## BiHgN (P-1)
r2SCAN+rVV10 results
energy above the hull (EAH): 128 meV per atom
E_coh: 2.58 eV per atom
D(EF): 0.17 per eV per atom
unrenormalised electronic heat capacity coefficient: 1.23 mJ/(mol K²)
ρ: 7.79 g/cm3
heat of formation with spin-orbit effects included: 0.120 eV per atom